Calculated properties

Crystal & Space group & Case & lab value & Method & Remark & Result \\
\hline
barium antimonate & P-31m, trigonal & Mo at the Sb position (Mo_Sb) & - & r²SCAN with HSE06 band edges & - & donor level (+/0) above Ev 3.05 eV; donor level (+/0) below Ec 1.78 eV \\
zinc-blende boron nitride & - & antisite B on the N sublattice (B_N) & - & r²SCAN with HSE06 band edges & - & double donor level (2+/+) above Ev 0.54 eV; double donor level (2+/+) below Ec 5.26 eV; donor level (+/0) above Ev 1.60 eV; donor level (+/0) below Ec 4.20 eV; double acceptor level (-/2-) above Ev 4.06 eV; double acceptor level (-/2-) below Ec 1.74 eV \\
InAlO3 & P63/mmc, hexagonal & F at the O position (F_O), site 4f at 1/3 2/3 0.09 & - & r²SCAN with HSE06 band edges & - & donor level (+/0) above Ev 4.01 eV; donor level (+/0) below Ec 0.04 eV \\
silver indium sulfide & R-3m, rhombohedral & Ag vacancy (V_Ag) & - & r²SCAN with HSE06 band edges & - & acceptor level (0/-) above Ev 0.02 eV; acceptor level (0/-) below Ec 0.89 eV \\
m-hafnium oxide & - & Si–F defect pair (Si_Hf–F_i) & - & r2SCAN meta-GGA & some electrons of Si_Hf–F_i(-3) may be the host's own; Si_Hf–F_i can rearrange into a lower defect & transition level (-/3-) above Ev 4.44 eV \\
wurtzite ZnO & P63mc & As on O's site & ZnO (P63mc): defect level above the valence band = 164 meV, or 0.164 eV (for As, As-related acceptor, deeper of two, photoluminescence) & DD-RSH-CAM & further charges may be stable & transition level (3+/+) above Ev 2.19 eV; transition level (3+/+) below Ec 1.73 eV; donor level (+/0) above Ev 2.30 eV; donor level (+/0) below Ec 1.63 eV; acceptor level (0/-) above Ev 2.91 eV; acceptor level (0/-) below Ec 1.01 eV \\
Mg3Se2S & Cc, monoclinic & Fe at the Mg position (Fe_Mg), site 4a at 0.0 0.24 0.51 & - & HSE06 hybrid DFT & - & donor level (+/0) above Ev 0.97 eV; donor level (+/0) below Ec 2.88 eV \\
MgHgZn2Se4 & I-42m, tetragonal & Mg vacancy (V_Mg) & - & DD-RSH-CAM & further charges may be stable & transition level (2+/0) above Ev 0.70 eV; transition level (2+/0) below Ec 1.83 eV; transition level (0/2-) above Ev 1.25 eV; transition level (0/2-) below Ec 1.28 eV \\